When BeCdSn₂P₄ in I4̄, tetragonal is calculated with HSE06 with spin-orbit coupling where it matters, at 300 K, the density-of-states mass of the holes in HSE06 is 0.47 mₑ.